Computed values

Task: estimate the HISS result for tetragonal AuCu$_2$Zn in I$\bar{4}$m2.
Answer: cell volume V (Z = 2) 110.9 Å³

Task: estimate the r²SCAN result for monoclinic SrZnCdGeSi in C2.
Answer: cell volume V (Z = 2) 214.7 Å³

Task: estimate the GGA-PBEsol result for delafossite PdCoO$_2$.
Answer: cell volume V (hexagonal axes, Z = 3) 121.2 Å³

Q: What does r²SCAN give for tetragonal TbScGe in I4/mmm?
A: The cell volume V (Z = 4) is 279.6 Å³.

Q: What does r2SCAN+D3(BJ) give for trigonal HfNb$_2$S$_6$ in P$\bar{3}$1m?
A: The cell volume V (9 atoms) is 181.3 Å³.

Task: estimate the HSEsol result for tetragonal RbPb$_{26}$Se$_{26}$F in I4mm.
Answer: cell volume V 3066 Å³ and number of atoms in the cell 108

Q: What does r²SCAN give for tetragonal LaNiSi in I4$_1$md?
A: The cell volume V is 245.2 Å³ and the number of formula units Z is 4.

Q: What does r2SCAN+D3(BJ) give for monoclinic FeTa$_2$S$_6$ in Cm?
A: The cell volume V (18 atoms) is 328.4 Å³.

Q: What does DFT-LDA give for tetragonal ordered Rb$_{0.5}$Na$_{0.5}$Br in P4/nmm?
A: The cell volume V is 262.8 Å³ and the number of atoms in the cell is 8.

Task: estimate the GGA-PBEsol result for tetragonal FePt$_2$Ni in P4/mmm.
Answer: cell volume V 52.78 Å³, number of formula units Z 1 and volume per atom 13.19 Å³

Q: What does r²SCAN give for geikielite (magnesium titanium trioxide)?
A: The cell volume V (hexagonal axes, Z = 6) is 307.0 Å³.

Task: estimate the GGA-PBEsol result for rhombohedral LiScSn$_2$O$_6$ in R3.
Answer: cell volume V (hexagonal axes, 30 atoms) 344.2 Å³ and volume per atom 11.47 Å³